First-principles data

Task: estimate the r2SCAN meta-GGA result for BaSrAg2In2 in P-3m1.
Answer: elastic stiffness constant C11 66.9 GPa, elastic stiffness constant C12 41.3 GPa, elastic stiffness constant C13 26.4 GPa, elastic stiffness constant C33 34.0 GPa, elastic stiffness constant C44 16.8 GPa and elastic stiffness constant C14 0.6 GPa

Q: What does r2SCAN meta-GGA give for Ca2Pt2In in C2/c?
A: The elastic stiffness constant C11 is 127 GPa, the elastic stiffness constant C12 is 51.5 GPa, the elastic stiffness constant C13 is 65.1 GPa, the elastic stiffness constant C22 is 110 GPa, the elastic stiffness constant C23 is 52.6 GPa and the elastic stiffness constant C33 is 124 GPa.

Task: estimate the r2SCAN meta-GGA result for La3OsO7 in Cmcm.
Answer: elastic stiffness constant C11 265 GPa, elastic stiffness constant C12 103 GPa, elastic stiffness constant C13 114 GPa, elastic stiffness constant C22 164 GPa, elastic stiffness constant C23 45.7 GPa and elastic stiffness constant C33 261 GPa

Task: estimate the r2SCAN meta-GGA result for MgCoZn in Imma.
Answer: elastic stiffness constant C11 198 GPa, elastic stiffness constant C12 27.5 GPa, elastic stiffness constant C13 71.8 GPa, elastic stiffness constant C22 157 GPa, elastic stiffness constant C23 75.1 GPa and elastic stiffness constant C33 168 GPa

Task: estimate the r2SCAN meta-GGA result for PbP7 in P2_1/c.
Answer: elastic stiffness constant C44 18.4 GPa, elastic stiffness constant C55 22.4 GPa, elastic stiffness constant C66 15.0 GPa, elastic stiffness constant C15 -0.2 GPa, elastic stiffness constant C25 4.2 GPa and elastic stiffness constant C35 5.2 GPa

Task: estimate the r2SCAN meta-GGA result for Ca5MgNi4 in C2/m.
Answer: elastic stiffness constant C46 10.6 GPa

Q: What does r2SCAN meta-GGA give for Hf6O in R-3?
A: The elastic stiffness constant C11 is 229 GPa, the elastic stiffness constant C12 is 97.9 GPa, the elastic stiffness constant C13 is 73.3 GPa, the elastic stiffness constant C33 is 266 GPa, the elastic stiffness constant C44 is 84.7 GPa and the elastic stiffness constant C14 is -1.8 GPa.

Q: What does r2SCAN meta-GGA give for Y4Ag3In2 in C2/m?
A: The elastic stiffness constant C44 is 36.0 GPa, the elastic stiffness constant C55 is 14.1 GPa, the elastic stiffness constant C66 is 31.4 GPa, the elastic stiffness constant C15 is -3.9 GPa, the elastic stiffness constant C25 is -3.0 GPa and the elastic stiffness constant C35 is -4.9 GPa.

Q: What does r2SCAN meta-GGA give for Cr3Se3S in Cm?
A: The elastic stiffness constant C44 is 32.7 GPa, the elastic stiffness constant C55 is 31.1 GPa, the elastic stiffness constant C66 is 38.9 GPa, the elastic stiffness constant C15 is -4.3 GPa, the elastic stiffness constant C25 is -4.7 GPa and the elastic stiffness constant C35 is -5.7 GPa.

Task: estimate the r2SCAN meta-GGA result for K2NiF4-type dibarium stannate.
Answer: elastic stiffness constant C11 197 GPa, elastic stiffness constant C12 56.4 GPa, elastic stiffness constant C13 71.1 GPa, elastic stiffness constant C33 198 GPa, elastic stiffness constant C44 43.6 GPa and elastic stiffness constant C66 67.5 GPa

Q: What does r2SCAN meta-GGA give for Bi6ZnO4(AsO4)4 in P1?
A: The elastic stiffness constant C44 is 46.4 GPa, the elastic stiffness constant C55 is 37.4 GPa, the elastic stiffness constant C66 is 23.3 GPa, the elastic stiffness constant C14 is 9.8 GPa, the elastic stiffness constant C15 is -18.0 GPa and the elastic stiffness constant C16 is -0.3 GPa.

Task: estimate the r2SCAN+rVV10 result for MnTeS4 in P2/m.
Answer: elastic stiffness constant C44 8.5 GPa, elastic stiffness constant C55 11.4 GPa, elastic stiffness constant C66 46.8 GPa, elastic stiffness constant C15 6.1 GPa, elastic stiffness constant C25 -5.4 GPa and elastic stiffness constant C35 0.4 GPa

Q: What does r2SCAN meta-GGA give for Y2Ti2O7 in C2/m?
A: The elastic stiffness constant C44 is 45.9 GPa, the elastic stiffness constant C55 is 53.2 GPa, the elastic stiffness constant C66 is 42.0 GPa, the elastic stiffness constant C15 is -0.2 GPa, the elastic stiffness constant C25 is 30.2 GPa and the elastic stiffness constant C35 is 1.5 GPa.

Q: What does r2SCAN meta-GGA give for ScPd7As2 in I4/mmm?
A: The elastic stiffness constant C11 is 204 GPa, the elastic stiffness constant C12 is 128 GPa, the elastic stiffness constant C13 is 131 GPa, the elastic stiffness constant C33 is 197 GPa, the elastic stiffness constant C44 is 61.9 GPa and the elastic stiffness constant C66 is 36.4 GPa.

Q: What does r2SCAN meta-GGA give for Sc4WRu5 in P4/mmm?
A: The elastic stiffness constant C11 is 307 GPa, the elastic stiffness constant C12 is 113 GPa, the elastic stiffness constant C13 is 102 GPa, the elastic stiffness constant C33 is 292 GPa, the elastic stiffness constant C44 is 67.0 GPa and the elastic stiffness constant C66 is 64.2 GPa.

Task: estimate the r2SCAN meta-GGA result for monoclinic silver antimony disulfide in C2/c.
Answer: elastic stiffness constant C46 -2.1 GPa

Q: What does r2SCAN meta-GGA give for Y5PS5 in C2/m?
A: The elastic stiffness constant C44 is 34.9 GPa, the elastic stiffness constant C55 is 63.0 GPa, the elastic stiffness constant C66 is 37.3 GPa, the elastic stiffness constant C15 is -17.4 GPa, the elastic stiffness constant C25 is 2.0 GPa and the elastic stiffness constant C35 is 20.3 GPa.

Q: What does r2SCAN meta-GGA give for Zr3IrGa5 in P-62m?
A: The elastic stiffness constant C11 is 219 GPa, the elastic stiffness constant C12 is 85.2 GPa, the elastic stiffness constant C13 is 101 GPa, the elastic stiffness constant C33 is 232 GPa and the elastic stiffness constant C44 is 108 GPa.

Q: What does r2SCAN meta-GGA give for Sc2Sb in P4/nmm?
A: The elastic stiffness constant C11 is 123 GPa, the elastic stiffness constant C12 is 55.4 GPa, the elastic stiffness constant C13 is 41.2 GPa, the elastic stiffness constant C33 is 174 GPa, the elastic stiffness constant C44 is 42.2 GPa and the elastic stiffness constant C66 is 63.3 GPa.

Task: estimate the r2SCAN meta-GGA result for delafossite EuCuO2.
Answer: elastic stiffness constant C11 155 GPa, elastic stiffness constant C12 63.0 GPa, elastic stiffness constant C13 78.0 GPa, elastic stiffness constant C33 235 GPa, elastic stiffness constant C44 10.4 GPa and elastic stiffness constant C14 0.4 GPa

Task: estimate the r2SCAN meta-GGA result for BaAgB3S6 in Cc.
Answer: elastic stiffness constant C44 5.7 GPa, elastic stiffness constant C55 5.8 GPa, elastic stiffness constant C66 18.4 GPa, elastic stiffness constant C15 7.4 GPa, elastic stiffness constant C25 1.7 GPa and elastic stiffness constant C35 -0.4 GPa

Q: What does r2SCAN meta-GGA give for Ca7Mg3 in C2/m?
A: The elastic stiffness constant C46 is 0.2 GPa.

Task: estimate the r2SCAN meta-GGA result for Cu3PS4 (copper(I) tetrathiophosphate) in Pmn2_1.
Answer: elastic stiffness constant C44 33.9 GPa, elastic stiffness constant C55 35.5 GPa and elastic stiffness constant C66 36.0 GPa

Q: What does r2SCAN+rVV10 give for BaIn2Bi in Cmcm (remark: elastically unstable)?
A: The elastic stiffness constant C11 is 50.6 GPa, the elastic stiffness constant C12 is 26.4 GPa, the elastic stiffness constant C13 is 23.3 GPa, the elastic stiffness constant C22 is 50.8 GPa, the elastic stiffness constant C23 is 43.5 GPa and the elastic stiffness constant C33 is 51.1 GPa.

Q: What does r2SCAN+rVV10 give for AlOCl (aluminum oxide chloride) in Pmmn?
A: The elastic stiffness constant C44 is 13.6 GPa, the elastic stiffness constant C55 is 15.3 GPa and the elastic stiffness constant C66 is 103 GPa.

Task: estimate the r2SCAN meta-GGA result for La2AuSn2 in C2/m.
Answer: elastic stiffness constant C46 1.1 GPa

Task: estimate the r2SCAN meta-GGA result for Sc2MgSn3 in C2/c.
Answer: elastic stiffness constant C11 111 GPa, elastic stiffness constant C12 34.7 GPa, elastic stiffness constant C13 50.9 GPa, elastic stiffness constant C22 166 GPa, elastic stiffness constant C23 24.8 GPa and elastic stiffness constant C33 107 GPa

Task: estimate the r2SCAN+rVV10 result for La2Ge2Bi in Cmmm.
Answer: elastic stiffness constant C11 113 GPa, elastic stiffness constant C12 41.6 GPa, elastic stiffness constant C13 41.6 GPa, elastic stiffness constant C22 107 GPa, elastic stiffness constant C23 39.2 GPa and elastic stiffness constant C33 116 GPa

Task: estimate the r2SCAN+rVV10 result for Cs2CaCdP2 in P-4m2.
Answer: elastic stiffness constant C11 57.8 GPa, elastic stiffness constant C12 16.6 GPa, elastic stiffness constant C13 17.4 GPa, elastic stiffness constant C33 38.1 GPa, elastic stiffness constant C44 12.6 GPa and elastic stiffness constant C66 29.3 GPa

Task: estimate the r2SCAN meta-GGA result for Y2CoSn2 in C2/m.
Answer: elastic stiffness constant C46 -0.4 GPa

Q: What does r2SCAN meta-GGA give for BiSb3O9 in P2_1/m?
A: The elastic stiffness constant C11 is 257 GPa, the elastic stiffness constant C12 is 67.4 GPa, the elastic stiffness constant C13 is 123 GPa, the elastic stiffness constant C22 is 326 GPa, the elastic stiffness constant C23 is 37.2 GPa and the elastic stiffness constant C33 is 240 GPa.

Task: estimate the r2SCAN meta-GGA result for θ-aluminium oxide in C2/m.
Answer: elastic stiffness constant C11 298 GPa, elastic stiffness constant C12 123 GPa, elastic stiffness constant C13 148 GPa, elastic stiffness constant C22 428 GPa, elastic stiffness constant C23 70.7 GPa and elastic stiffness constant C33 446 GPa